Simulation summary

Within HSE06+D3, CdBeTe2 (I-42d, tetragonal) is found to have a unit cell volume of 425.0 Å³ and a number of atoms in the cell of 16.
Within HSE06, Y2GaSi (Pm) is found to have a volume of the conventional unit cell of 91.20 Å³ and a number of formula units Z of 1.
Within LDA, BiAlCl6 (R-3, rhombohedral) is found to have a cell volume V (hexagonal axes) of 545.9 Å³, a number of formula units Z of 3 and a volume per atom of 22.75 Å³.
In3GaP3As (Amm2, orthorhombic) was studied in HISS+SOC, where its volume of the unit cell equals 391.4 Å³ and its number of formula units Z equals 2.
Within PBEsol, Cs2In2Sb2As (P21/c, monoclinic) is found to have a unit cell volume (56 atoms) of 2037 Å³.
Within PBEsol, MoCu3 (Pmmn, orthorhombic) is found to have a volume of the conventional unit cell of 99.48 Å³ and a number of formula units Z of 2.
Within r2SCAN, Cd2InBiO6 (R3, rhombohedral) is found to have a unit-cell volume (hexagonal axes, 30 atoms) of 398.7 Å³.
Within r²SCAN+rVV10, TlLaGeSe4 (Pbca) is found to have a volume of the unit cell (Z = 8) of 1573 Å³ and a volume per atom of 28.09 Å³.
Within r2SCAN, RbCuCoS2 (I-4m2, tetragonal) is found to have a volume of the unit cell (Z = 2) of 206.0 Å³.
Within r²SCAN+rVV10, FePdAl2 (Fm-3m) is found to have a volume of the unit cell (16 atoms) of 210.2 Å³.
Within PBEsol, Pt2AuCu (P4/mmm, tetragonal) is found to have a cell volume of 58.40 Å³ and a number of atoms in the cell of 4.
Within r2SCAN, Mn16Al26Pb5 (P4/mmm, tetragonal) is found to have a conventional cell volume of 760.0 Å³ and a number of formula units Z of 1.
Within PET-OMat-S (machine-learned potential), AuAg2Sn (P3m1, trigonal) is found to have a cell volume (Z = 1) of 80.21 Å³.
Within MEAM (force field), B2 MnNi is found to have a unit cell volume of 23.36 Å³ and a number of formula units Z of 1.
Within HSE06, La4Ni3O10 (Cmce, orthorhombic) is found to have a cell volume of 828.9 Å³, a number of formula units Z of 4 and a volume per atom of 12.19 Å³.
GaAlN2 (R3m) was studied in r2SCAN, where its cell volume V (hexagonal axes, 12 atoms) equals 131.1 Å³.
Within r2SCAN, Ga7P3Bi2Sb2 (R3m) is found to have a unit cell volume (hexagonal axes) of 1086 Å³ and a number of atoms in the cell of 42.
RbHgScF6 (P312, trigonal) was studied in vdW-DF-C09, where its conventional cell volume (Z = 1) equals 167.7 Å³ and its volume per atom equals 18.63 Å³.
Within PBEsol, LiTl3Ga3Bi (P4mm, tetragonal) is found to have a unit-cell volume of 187.3 Å³ and a number of formula units Z of 1.
Within revPBE, Ruddlesden–Popper Sr3V2O7 (I4/mmm) is found to have a cell volume (24 atoms) of 308.7 Å³.
Within r2SCAN, Ti5VC5 (C2/m, monoclinic) is found to have a volume of the unit cell (22 atoms) of 236.3 Å³.
Within r2SCAN, RuAsSe (P21, monoclinic) is found to have a unit cell volume of 212.7 Å³ and a number of atoms in the cell of 12.
Ta5Au (P2/m, monoclinic) was studied in EAM (force field) (remark: doubtful: it relaxed to a cell whose proportions differ from the given one's by over 8%), where its unit cell volume (6 atoms) equals 109.8 Å³.
Cs2SiOS2 (C2/m, monoclinic) was studied in r²SCAN+rVV10, where its unit cell volume equals 713.0 Å³ and its number of atoms in the cell equals 24.